At the r2SCAN meta-GGA level, B2BaO4 (No. 161) shows a magnetic moment of 0.00 μB/formula unit.
According to DFT (PBEsol), F6K2MnV (No. 225) has a magnetic moment of 2.0 μB/formula unit.
At the r2SCAN meta-GGA level, Pt12Si5 (No. 87) shows a magnetic moment of 0.00 μB/formula unit.
According to r²SCAN+rVV10, AcBaC4CoNi (No. 76) has a magnetic moment of 0.00 μB/formula unit.
At the r2SCAN meta-GGA level, FeGe2La6S14 (No. 143) shows a magnetic moment of 4.00 μB/formula unit.
According to r2SCAN meta-GGA, As2LaLi3 (No. 164) has a magnetic moment of 0.00 μB/formula unit.
At the r2SCAN meta-GGA level, OsTeTh (No. 216) shows a magnetic moment of 0.00 μB/formula unit.
At the DFT-LDA level, Ag3CuRu2 (No. 38) shows a magnetic moment of 0.01 μB/formula unit.
At the r²SCAN+rVV10 level, Ni2PbY2 (No. 65) shows a magnetic moment of 0.00 μB/formula unit.
According to DFT (PBEsol), IrLaO6Sb (No. 162) (remark: another spin order may be lower) has a magnetic moment of 0.99 μB/formula unit.
According to r²SCAN+rVV10, FMgPS3 (No. 148) has a magnetic moment of 0.00 μB/formula unit.
At the DFT (PBEsol) level, CaMn4Si4Zr (No. 12) (remark: another spin order may be lower) shows a magnetic moment of 6.85 μB/formula unit.
According to r2SCAN meta-GGA, Ag4As2Ba (No. 166) has a magnetic moment of 0.00 μB/formula unit.
According to DFT (PBE), AuIn2Mg2 (No. 139) has a magnetic moment of 0.00 μB/formula unit.
At the DFT (PBEsol) level, Ag3Hf2Ni (No. 99) shows a magnetic moment of 0.18 μB/formula unit.
According to r²SCAN+rVV10, ReSTe (No. 216) has a magnetic moment of 0.00 μB/formula unit.
At the r2SCAN meta-GGA level, BaPt5 (No. 191) shows a magnetic moment of 0.00 μB/formula unit.
According to r²SCAN+U, MnO3Zn (No. 148) has a magnetic moment of 3.0 μB/formula unit.
According to r2SCAN meta-GGA, BaO12Pu3Rb4 (No. 229) has a magnetic moment of 6.0 μB/formula unit.
At the r2SCAN meta-GGA level, UNp5S6 (C2/m) shows a magnetic moment of 0.00 μB/formula unit.
At the r2SCAN meta-GGA level, Al2Ge2NbTi (No. 38) shows a magnetic moment of 0.00 μB/formula unit.
At the r2SCAN meta-GGA level, In2Ti5W3 (No. 47) (remark: the magnetic order is undecided) shows a magnetic moment of 0.48 μB/formula unit.
At the r²SCAN+rVV10 level, CdSnTe4Tl2 (No. 121) shows a magnetic moment of 0.00 μB/formula unit.
According to r2SCAN meta-GGA, BaIrSi3 (No. 107) has a magnetic moment of 0.00 μB/formula unit.
According to PBE+U, CuCrF5 (Pnma) (remark: another spin order may be lower) has a magnetic moment of 4.00 μB/formula unit.
According to r2SCAN meta-GGA, AgBaH2InP2Sr (No. 53) has a magnetic moment of 0.00 μB/formula unit.
At the WC level, CsF6RuTl (No. 216) (remark: another spin order may be lower) shows a magnetic moment of 2.00 μB/formula unit.
At the r²SCAN+rVV10 level, PTa4Te4 (No. 59) shows a magnetic moment of 0.00 μB/formula unit.
According to r²SCAN+U+rVV10, Cl4OV2 (No. 52) has a magnetic moment of 0.00 μB/formula unit.
According to r2SCAN meta-GGA, NiS2Te (No. 166) has a magnetic moment of 0.00 μB/formula unit.
At the r2SCAN meta-GGA level, Cu5La3 (No. 62) shows a magnetic moment of 0.00 μB/formula unit.
According to HISS, AgGd2Zn (No. 123) (remark: another spin order may be lower) has a magnetic moment of 15.04 μB/formula unit.